Computed values

At the DFT-r2SCAN level, a (010)-oriented CuAsTe surface in Pnma, No. 62 shows an E_surf of 0.4 J m⁻².
According to DFT-r2SCAN, a (311)-oriented Lu2CdO4 surface in Fd-3m, No. 227 has an E_surf of 1.4 J m⁻².
At the r²SCAN+rVV10 level, a (110)-oriented anti-K2NiF4-type K4OBr2 surface (outermost layer a half layer of K, subsurface K2OBr2) shows an E_surf of 0.3 J m⁻².
At the r²SCAN+SOC level, a (001)-oriented Ba2Ag2S2Se surface in C2/m, No. 12 (5.9 Å film) (remark: doubtful: it includes the strain energy of another functional's geometry) shows an E_surf of 0.3 J m⁻².
At the DFT-r2SCAN level, a (101)-oriented ThCr2Si2-type BaRh2As2 surface in I4/mmm, No. 139 (outermost layer As, subsurface Rh) shows an E_surf of 0.8 J m⁻².
According to r²SCAN+rVV10, a (001)-oriented Ra(NO3)2 surface in P2_1/m, No. 11 has an E_surf of 0.2 J m⁻².
According to DFT-PBEsol, a (100)-oriented Fe5Pt5Pd2 surface in C2/m, No. 12 (18.1 Å film) has an E_surf of 2.4 J m⁻².
According to r²SCAN+rVV10, a (110)-oriented Ag2Al2Te3Se surface in C2, No. 5 has an E_surf of 0.5 J m⁻².
According to DFT-r2SCAN, a (100)-oriented MnCoAl2 surface in P4/mmm, No. 123 (outermost layer a half layer of Al, subsurface MnCo) has an E_surf of 2.3 J m⁻².
At the DFT (LDA) level, a (010)-oriented ScZrZn2 surface in Cmcm, No. 63 (4.7 Å film) (remark: doubtful: it includes the strain energy of another functional's geometry) shows an E_surf of 1.6 J m⁻².
According to DFT-r2SCAN, a (110)-oriented ZrTiVMn3 surface in P4mm, No. 99 has an E_surf of 1.7 J m⁻².
According to DFT-r2SCAN, a (001)-oriented LiSrP3O9 surface in P-1, No. 2 (outermost layer O, subsurface P, O, O and 2 O) has an E_surf of 0.5 J m⁻².
According to DFT-PBEsol, a (110)-oriented Ru4FeGa5 surface in P4/mmm, No. 123 (6.3 Å film) has an E_surf of 1.8 J m⁻².
According to DFT-r2SCAN, a (11-20)-oriented IrCo2Ni surface in P-6m2, No. 187 (3.9 Å film) has an E_surf of 2.5 J m⁻².
According to r²SCAN+rVV10, a (010)-oriented Sn3Se4 surface in Cmmm, No. 65 has an E_surf of 0.3 J m⁻².
According to DFT-r2SCAN, a (114)-oriented Pr3Pd4Ge4 surface in Immm, No. 71 (remark: perhaps lowered by a distortion) has an E_surf of 1.1 J m⁻².